AlAsO4 (No. 82)
functional: SevenNet-0 (machine-learned potential)
cell volume V: 203.9 Å³
number of atoms in the cell: 12

Rb6OTe2 (Fm-3m)
functional: r2SCAN+D3(BJ)-ATM
unit-cell volume: 1324 Å³
number of atoms in the cell: 36

HfP (No. 225)
functional: r2SCAN meta-GGA
volume of the unit cell (8 atoms): 142.6 Å³

MnSc7V8O32 (P1)
functional: r2SCANh
unit cell volume (Z = 1): 496.8 Å³

In24Sn5 (No. 217)
functional: r2SCAN meta-GGA
unit cell volume (58 atoms): 1563 Å³

KMg2BiSe (No. 14)
functional: r2SCAN+rVV10
unit cell volume (Z = 4): 605.2 Å³
volume per atom: 30.26 Å³

HfZrS2Se2 (No. 11)
functional: rVV10
unit cell volume (12 atoms): 295.0 Å³

Be2Pb2As3P (No. 160)
functional: GGA-PBEsol
unit cell volume (hexagonal axes): 540.4 Å³
number of atoms in the cell: 24

MgCd2F6 (No. 162)
functional: CHGNet 0.3.0 (machine-learned potential)
volume of the unit cell (9 atoms): 124.5 Å³
volume per atom: 13.84 Å³

anatase TiO2 (I41/amd)
functional: r2SCAN meta-GGA
cell volume: 137.5 Å³
number of atoms in the cell: 12

LaMg3Rh8 (No. 160)
functional: r2SCAN meta-GGA
unit cell volume (hexagonal axes): 602.3 Å³
number of formula units Z: 3

Cs2TeCl4I2 (No. 139)
functional: PBEsol+D3
unit cell volume (Z = 2): 620.7 Å³
volume per atom: 34.48 Å³

Zr3Ta3In2 (I4mm)
functional: r2SCAN+SOC
unit cell volume (16 atoms): 329.4 Å³

CoNiSi2 (No. 26)
functional: GGA-PBE
unit cell volume: 95.69 Å³
number of atoms in the cell: 8
volume per atom: 11.96 Å³

InSnBSe5 (No. 12)
functional: r2SCAN+rVV10
unit cell volume (Z = 4): 801.0 Å³

HfCo2Al (No. 123)
functional: MACE-MPA-0 (machine-learned potential)
unit cell volume: 217.7 Å³
number of atoms in the cell: 16

In2HfO5 (Cmcm)
functional: r2SCAN meta-GGA
volume of the conventional unit cell (32 atoms): 457.0 Å³

Mg2Ag2BiSb (No. 74)
functional: r2SCAN meta-GGA
unit cell volume (24 atoms): 549.5 Å³
volume per atom: 22.90 Å³

Ba2PtCuSb2 (No. 187)
functional: MACE-MPA-0 (machine-learned potential)
unit cell volume (Z = 1): 179.0 Å³

CoSi (No. 12)
functional: PET-OMat-S (machine-learned potential)
unit cell volume: 189.8 Å³
number of atoms in the cell: 16

CaFCl (P3m1)
functional: DFT-LDA
volume of the unit cell (9 atoms): 169.3 Å³
volume per atom: 18.81 Å³

D022 VNi3
functional: MACE-MPA-0 (machine-learned potential)
volume of the unit cell (8 atoms): 90.67 Å³

YAlGe (No. 62)
functional: r2SCAN meta-GGA
cell volume V (12 atoms): 242.5 Å³

Cd2Zn3S5 (No. 44)
functional: PET-OMAD-S (machine-learned potential)
cell volume: 425.2 Å³
number of formula units Z: 2

Ag3ScCl6 (No. 148)
functional: r2SCAN meta-GGA
unit cell volume (hexagonal axes, Z = 3): 708.9 Å³

LaMnHfO5 (No. 5)
functional: r2SCAN+U
cell volume: 1928 Å³
number of atoms in the cell: 160

MgAl2N2 (No. 166)
functional: MACE-MPA-0 (machine-learned potential)
conventional cell volume (hexagonal axes, 15 atoms): 168.6 Å³

Cr4BC (No. 127)
functional: HSE12s
cell volume (Z = 4): 209.3 Å³
volume per atom: 8.721 Å³

BaSiTe3 (No. 2)
functional: GGA-PBEsol
unit cell volume (10 atoms): 348.3 Å³

wurtzite AlAs (P63mc)
functional: r2SCAN meta-GGA
unit cell volume (Z = 2): 91.48 Å³

Ba2NdBiO6 (No. 12)
functional: r2SCAN meta-GGA
unit cell volume: 334.2 Å³
number of atoms in the cell: 20
volume per atom: 16.71 Å³

Sr4ZnO5 (No. 87)
functional: rigid-ion Morse (force field)
cell volume V (20 atoms): 309.8 Å³